DFT results

Task: estimate the GGA-PBEsol result for BaScCu2Ge2 (P-3m1).
Answer: bulk modulus B 74 GPa

Task: estimate the r²SCAN+rVV10 result for W(110) bonded to YOF(0001) (rhombohedral oxyfluoride type) (remark: this method failed a lab check: a work of adhesion's change between two substrates).
Answer: interfacial work of separation 0.61 J/m², work of adhesion (limited to the metal's work of cohesion) 0.61 J/m² and θ_c 148 degrees

Q: What does HSE06 + spin-orbit coupling give for conduction-band electrons in MgWO4 (P2/c)?
A: The thermoelectric power (TEP) at 300 K with doping of 1e+18 per cubic centimetre is -647 μV/K, the thermoelectric power (TEP) at 300 K with doping of 1e+19 per cubic centimetre is -449 μV/K, the thermoelectric power (TEP) at 300 K with doping of 1e+20 per cubic centimetre is -256 μV/K and the thermoelectric power (TEP) at 300 K with doping of 1e+21 per cubic centimetre is -96 μV/K.

Task: estimate the r²SCAN result for Ba2TmCu4O8 (Cmmm).
Answer: Ba 5d partial density of states at the Fermi level per eV per Ba atom 0.012, Tm 5d partial density of states at the Fermi level per eV per Tm atom 0.005, Cu 3d partial density of states at the Fermi level per eV per Cu atom 0.25 and O 2p partial density of states at the Fermi level per eV per O atom 0.13

Q: What does r²SCAN give for ErMn6Sn6 (P6/mmm)?
A: The bulk modulus B is 65 GPa.

Q: What does r²SCAN+U give for CaTiW(PO4)3 (Cc)?
A: The volume per atom is 13.3 Å3/atom.

Task: estimate the r²SCAN result for La2Ni2Al (Cmmm).
Answer: first-neighbor distance r(Ni–Ni) 2.52 Å, NN Ni–Al separation 2.72 Å and NN La–Ni separation 2.93 Å

Task: estimate the r²SCAN result for NaCaIrH6 (F-43m) (at T = 300 K).
Answer: median group speed of heat-conducting phonon modes 2.3 km/s